DFT results

* SmNi2Ge2 (I4/mmm): DFT-PBEsol (remark: other calculations of this phase find no net moment) total spin moment per formula unit 5.81 μB
* Na2SnS2F2 (R-3m): DFT-r2SCAN total spin moment per formula unit 0.00 μB
* LiCrGe2O6 (C2/c): HISS net magnetic moment per formula unit 3.0 μB
* Ti4Zn2In3 (C2/m): DFT-r2SCAN magnetic moment per formula unit 0.00 μB
* Y2AuSn2 (C2/m): DFT-r2SCAN magnetic moment per formula unit 0.28 μB
* ScAgSn (Ima2): DFT-r2SCAN magnetic moment 0.00 μB/formula unit
* Yb3(PO4)2 (R-3m): DFT-PBE total magnetic moment 0.00 μB per formula unit
* PbMnMgF6 (P312): DFT-HSE06 (remark: another spin order may be lower) net magnetic moment per formula unit 5.00 μB
* UFeS3 (Cmcm): DFT (LDA) (remark: another spin order may be lower) total magnetic moment 2.01 μB per formula unit
* Hf6NbN7 (R3m): DFT-r2SCAN magnetic moment 0.00 μB/formula unit
* NaB3O5 (sodium triborate) (C2): r²SCAN+rVV10 net moment 0.00 μB per formula unit
* TiNi4Zn3 (Im-3m): DFT-PBE net magnetic moment per formula unit 0.00 μB
* RbSc3O5 (Pnma): DFT-r2SCAN magnetic moment 0.00 μB per formula unit
* AlB2-type titanium diboride: DFT-PBEsol total spin moment per formula unit 0.00 μB
* Cd2(OH)3F (Imm2): r²SCAN+D4 net magnetic moment 0.00 μB per formula unit
* MoAlB MAB phase: r²SCAN+rVV10 total spin moment 0.00 μB per formula unit